* Si₂(CN₂)N₂ (#41), carbon-site ruthenium: DD-RSH-CAM double donor level (2+/+) above Ev 0.40 eV, double donor level (2+/+) below Ec 7.06 eV
* BaTe₄O₉ (#15), vacant oxygen site, 8f (0.01, 0.5, 0.06): r2SCAN with HSE06 band edges (remark: further charges may be stable) transition level (2+/0) above Ev 1.92 eV, transition level (2+/0) below Ec 2.38 eV